Simulation summary

rocksalt GdN; r²SCAN, harmonic, at constant volume; harmonic heat capacity C<sub>V</sub> at 298 K (r2SCAN): 43.2 J/(mol K) [expt.: heat capacity = 11.584 cal/(mol K) (293 K)]